{"formula": "orthorhombic RhAuGe2S6", "sg": "Pbcn", "xc": "r2SCAN+rVV10", "unit cell volume (40 atoms) [Å³]": 796.0, "volume per atom [Å³]": 19.90}
{"formula": "monoclinic Co2CaTe3O8Cl2", "sg": "P2_1/c", "xc": "r2SCAN+U+rVV10", "unit cell volume (64 atoms) [Å³]": 1057, "volume per atom [Å³]": 16.52}
{"formula": "trigonal CrCuF6", "sg": "P-31c", "xc": "r2SCAN+U", "unit cell volume [Å³]": 170.1, "number of formula units Z": 2}
{"formula": "Au3PS4", "sg": "P-43m", "xc": "PET-OMAD-S (machine-learned potential)", "unit cell volume [Å³]": 163.6, "number of formula units Z": 1, "volume per atom [Å³]": 20.45}